Calculated properties

Within r²SCAN, YbHg2 (P6/mmm) is found to have a convex hull distance ΔE_hull of 0.0 meV atom⁻¹, an E_coh of 1.50 eV per atom, a N(EF) of 0.73 per eV per atom, a bare linear specific-heat coefficient γb of 5.16 mJ/(mol K²), a mass per unit volume of 13.08 g cm⁻³ and a ΔHf (incl. SOC) of -0.591 eV per atom.